| compound | space group | system | functional | remark | result |
|---|---|---|---|---|---|
| AgGaS4Si | I-4, #82 | vacancy on the Ga sublattice, in the growth that favours it most | r²SCAN with HSE06 band edges | further charges may be stable | formation energy in the +1 charge state with the Fermi level at the valence band maximum 1.61 eV; formation energy in the -1 charge state with the Fermi level at the valence band maximum 3.95 eV; formation energy in the -2 charge state with the Fermi level at the valence band maximum 5.44 eV; formation energy in the -3 charge state with the Fermi level at the valence band maximum 7.53 eV |
| AgNbO3/SrTi0.5Sn0.5O3 on a (001) AgNbO3 substrate | - | - | a dielectric-dependent hybrid + SOC | this method failed a lab check: barrier for electrons | conduction band offset of SrTi0.5Sn0.5O3 with respect to AgNbO3 1.894 eV |
| RhPtGe | F-43m | - | SCAN | doubtful: it includes the strain energy of another functional's geometry | formation energy per atom -0.61 eV/atom |
| AuGeSc | P6_3mc, #186 | - | Meep, on r²SCAN | - | WGP extinction ratio at 365 nm 30.7 dB; wire-grid transmission for the passed polarisation at 365 nm 66 % |
| C8H4ClF3N4 | P2_12_12_1, #19 | - | r²SCAN+rVV10 | - | V/N 11.2 Å3/atom |
| LaNiRhP2 | P4/nmm | - | DFT (r2SCAN) | - | 450 nm reflectance 45 %; 550 nm reflectance 53 %; 633 nm reflectance 50 %; 650 nm reflectance 49 % |
| MnMoO3(SeO3)·H2O | P-1, #2 | - | r²SCAN+U | - | formation energy per atom -1.53 eV/atom |
| CoRh4V4 | I4/mmm, #139 | - | DFT (r2SCAN) | - | TC 124 K; magnetic transition temperature (MFA) 211 K; Curie–Weiss θ -80 K; magnon bandwidth W 223 meV |
| MoNb2Rh | P4/mmm, #123 | - | DFT (r2SCAN) | - | bulk resistivity times mean free path along the axis where the product is largest 8.76 ×10⁻¹⁶ Ω m² |
| GaInO4Zn | P2/m, #10 | pair made of Li replacing Zn and Mg replacing Zn, an ordered alloy | hybrid DFT (HSE06) | - | association energy (energy cost of separating the pair) for Fermi level at the valence band maximum 0.11 eV; association energy (energy cost of separating the pair) for Fermi level in the middle of the gap 0.03 eV; association energy (energy cost of separating the pair) for Fermi level at the conduction band minimum 0.03 eV; association energy (energy cost of separating the pair) for neutral pair from neutral constituents 0.02 eV |
| Y4GaSeS2 | P2/m | - | DFT (r2SCAN) | - | ⟨q_Bader⟩(Y) 1.72 e; ⟨q_Bader⟩(Ga) -2.05 e; ⟨q_Bader⟩(Se) -1.56 e; ⟨q_Bader⟩(S) -1.63 e |
| AuInO2 | R-3m, #166 | - | r²SCAN + SOC | The undoped crystal's own electrons and holes change the coefficient by 10 μV/K or more up to 10¹⁸ per cm³ at 300 K, up to 10²⁰ at 600 K and up to 10²⁰ at 900 K, and the second set's often at heavier doping and lower temperature too. Those values hang on the gap, and on giving electrons and holes the same relaxation time. r2SCAN usually makes a gap too narrow. HSE06 gives these bands a gap of 0.95 eV | σa/τ (undoped, 300 K) 0.084 ×10¹⁸ per Ω m s; σa/τ (undoped, 600 K) 1.5 ×10¹⁸ per Ω m s; σa/τ (undoped, 900 K) 4.8 ×10¹⁸ per Ω m s; undoped electrical conductivity over relaxation time along the c axis at room temperature 0.047 ×10¹⁸ per Ω m s; undoped electrical conductivity over relaxation time along the c axis at 600 K 0.91 ×10¹⁸ per Ω m s; undoped electrical conductivity over relaxation time along the c axis at 900 K 3.0 ×10¹⁸ per Ω m s |
| Cl2MnO2Pb2 | C2/m, #12 | - | r²SCAN+U+rVV10 | - | V/N 20.4 Å3/atom |
| AgCo2Zr2 | C2/m, #12 | - | SOGGA | doubtful | V/N 15.8 Å3/atom |
| CdF6Mo | R-3, #148 | - | r²SCAN+U | - | μ_Mo 1.13 μ_B |
| CaNb2O6 | C2/m, #12 | at 300 K | DFT (r2SCAN) | - | phonon frequency below which 50% of the heat is carried for a grain size of 100 nm 99 1/cm; phonon frequency below which 90% of the heat is carried for a grain size of 100 nm 369 1/cm |